r2SCAN run on CaCu3Ga2 in P6/mmm, #191 finished: ε″ (interband, 0.5 eV) = 75, ε″ (interband, 0.75 eV) = 51, ε″ (interband, 1 eV) = 39, ε″ (interband, 1.25 eV) = 18, ε″ (interband, 1.5 eV) = 12, ε″ (interband, 2 eV) = 13
r2SCAN run on HfMn3B2 in P6/mmm, #191 finished: ε″ (interband, 0.5 eV) = 58, ε″ (interband, 0.75 eV) = 38, ε″ (interband, 1 eV) = 27, ε″ (interband, 1.25 eV) = 20, ε″ (interband, 1.5 eV) = 18, ε″ (interband, 2 eV) = 20